DFT results

crystal  symmetry  method  unit cell volume (16 atoms) [Å³]
Sn2C3Si3  Amm2  r2SCAN  243.6